First-principles data

Q: What does r²SCAN+rVV10 give for LuGe2Si (space group Cmcm)?
A: The total magnetic moment per atom is 0.00 μB/atom.

Task: estimate the PBEsol, from the optical spectrum result for SrGa3Ge (space group I4mm, #107) (wavelength: 800, thickness: 10).
Answer: intraband plasma frequency 5.28 eV